Simulation summary

Al1 Ce1 Ni2 (space group P6₃/mmc) by the Boltzmann equation for a metal (on r2SCAN's electron-phonon coupling, with PBEsol's spin-orbit correction) -> electron MFP at 300 K (r²SCAN, incl. SOC correction if any) 5.5 nm, resistivity due to electron-phonon scattering at 300 K 28.01 μΩ cm, 300 K resistivity of 8-nm-wide square nanowires from r2SCAN, corrected for spin-orbit interaction where applicable 35.4 μΩ cm, r2SCAN Drude scattering time τ of electrons at 300 K, including any SOC correction 16.5 fs, maximum-to-minimum directional resistivity ratio from r2SCAN with any spin-orbit coupling correction 1.93, r2SCAN electron-phonon resistivity at 300 K in the lowest-resistivity direction, including any SOC correction 23.51 μΩ cm
Ag3 Ba4 Li1 (space group Pmm2) by phonons alone in r2SCAN, at 300 K -> electron MFP at 300 K (r²SCAN, incl. SOC correction if any) 4.8 nm, resistivity due to electron-phonon scattering at 300 K 53.31 μΩ cm